We ran DFT-PBEsol on SrRh₂B₂N [I4/mmm] and found that its unit cell volume (Z = 2) is 147.9 Å³.
We ran PET-MAD-S 1.6 (machine-learned potential) on rocksalt MgS and found that its unit cell volume is 141.2 Å³ and its number of formula units Z is 4.
We ran DFT-PBEsol on TiAuAl [F4̄3m] and found that its conventional cell volume (12 atoms) is 219.9 Å³ and its volume per atom is 18.33 Å³.
We ran TM on SnHf₂SiO₈ [Immm] and found that its cell volume (24 atoms) is 269.2 Å³.
When WMo2Cr [F-43m] is calculated with DFT-r2SCAN, the cell volume V (Z = 4) is 235.7 Å³ and the volume per atom is 14.73 Å³.
We ran DFT (LDA) on LaPd₂Ge₂ [I4/mmm] and found that its volume of the conventional unit cell is 186.3 Å³ and its number of formula units Z is 2.
We ran DFT-r2SCAN on FeIr4Al3 [P4/mmm] and found that its unit-cell volume (8 atoms) is 107.7 Å³.
We ran DFT-PBEsol on GaAl₂P₂Sb [P3m1] and found that its unit cell volume (6 atoms) is 137.8 Å³.
When Ba₂ZrSnSe₆ [P4/mmm] is calculated with DFT-PBEsol, the conventional cell volume is 288.9 Å³ and the number of atoms in the cell is 10.
When WAg₃ [Pmmm] is calculated with PET-OMAD-S (machine-learned potential), the unit cell volume (4 atoms) is 64.85 Å³.
We ran r²SCAN+rVV10 on Tl3Mg2Br7 [Cmmm] and found that its cell volume V (Z = 2) is 709.9 Å³.
When Fe₄Co₂GaBi₂ [Cmcm] is calculated with DFT-r2SCAN, the unit cell volume is 596.2 Å³, the number of formula units Z is 4 and the volume per atom is 16.56 Å³.
When CuAl2-type Mn₂B is calculated with DFT-PBE, the unit cell volume (12 atoms) is 106.6 Å³.
When Fr₄ZnSb₂ [R3̄m] is calculated with DFT-HSE06, the unit cell volume (hexagonal axes, Z = 3) is 1181 Å³ and the volume per atom is 56.22 Å³.
When SeAt [P1̄] is calculated with rVV10, the unit cell volume (Z = 2) is 168.5 Å³.
When HfC [P63mc] is calculated with SevenNet-l3i5 (machine-learned potential), the cell volume V is 118.4 Å³, the number of formula units Z is 4 and the volume per atom is 14.80 Å³.